First-principles data

- CuNi3 (#187): DFT (r2SCAN) volume dependence of the magnetic moment, ∂ln m/∂ln V 1.44, bulk modulus 194 GPa
- MnRbSb (#129): r²SCAN+rVV10 volume dependence of the magnetic moment, ∂ln m/∂ln V 0.15, bulk modulus 25.1 GPa
- Ga9Fe2 (#14): DFT (r2SCAN) volume dependence of the magnetic moment, ∂ln m/∂ln V 3.48, bulk modulus 76.9 GPa
- Ir4Co (#166): DFT (r2SCAN) volume dependence of the magnetic moment, ∂ln m/∂ln V 1.23, bulk modulus 335 GPa
- ScZr2Si2 (P4/mbm): DFT (r2SCAN) volume dependence of the magnetic moment, ∂ln m/∂ln V 0.87, bulk modulus 125 GPa
- Sc3Rh2 (P4/mmm): DFT (r2SCAN) volume dependence of the magnetic moment, ∂ln m/∂ln V 0.24, bulk modulus 105 GPa
- W4GaS8 (#216): DFT (r2SCAN) volume dependence of the magnetic moment, ∂ln m/∂ln V 0.19, bulk modulus 108 GPa
- Mn4CrV5 (#123): DFT (r2SCAN) volume dependence of the magnetic moment, ∂ln m/∂ln V 2.46, bulk modulus 97.5 GPa
- Al3Ti5 (#65): DFT (r2SCAN) volume dependence of the magnetic moment, ∂ln m/∂ln V 8.41, bulk modulus 111 GPa
- Zn3PdHf4 (#123): DFT (r2SCAN) volume dependence of the magnetic moment, ∂ln m/∂ln V 2.38, bulk modulus 132 GPa
- W3O7F (#65): r²SCAN+U volume dependence of the magnetic moment, ∂ln m/∂ln V 1.20, bulk modulus 262 GPa
- Pt4Ni4Fe (#139): DFT (r2SCAN) volume dependence of the magnetic moment, ∂ln m/∂ln V 0.56, bulk modulus 232 GPa
- EuCd (Pm-3m): DFT (r2SCAN) volume dependence of the magnetic moment, ∂ln m/∂ln V 0.04, bulk modulus 34.1 GPa
- AuCo2Hf3 (#123): DFT (r2SCAN) volume dependence of the magnetic moment, ∂ln m/∂ln V 1.44, bulk modulus 151 GPa
- Ni4Cu3YO12 (#204): r²SCAN+U volume dependence of the magnetic moment, ∂ln m/∂ln V 1.60, bulk modulus 208 GPa
- Al2GaCo3 (#123): DFT (r2SCAN) volume dependence of the magnetic moment, ∂ln m/∂ln V 4.46, bulk modulus 174 GPa